Calculated properties

crystal	symmetry	system	theory	result
C₂H₂KN₉	P2₁/c	-	r2SCAN+rVV10	Pugh's ratio B/G 2.95; longitudinal wave speed cL 3.99 km s⁻¹; S-wave velocity VS 1.93 km s⁻¹; vm 2.17 km s⁻¹; Debye temperature θD 286 K; minimum lattice thermal conductivity 0.86 W m⁻¹ K⁻¹
MgRuGa	I4mm	-	DFT (r2SCAN)	reflectance (λ = 450 nm) 48 %; reflectance (λ = 550 nm) 45 %; reflectance (λ = 633 nm) 41 %; reflectance (λ = 650 nm) 42 %
CsSbSe₃Zn	P2₁/m	-	r2SCAN+rVV10	antimony 5p occupation number per atom 2.4; selenium 4p occupation number per atom 4.9; occupied Se 4p band center relative to the valence band maximum -2.17 eV
BeS₂Zn	P4̄m2	electrons as charge carriers	r2SCAN with spin–orbit coupling	(S²σ/τ)_max at T = 300 K subject to abs(S) ≥ 100 μV/K 8.1 ×10¹⁰ W/(m K² s)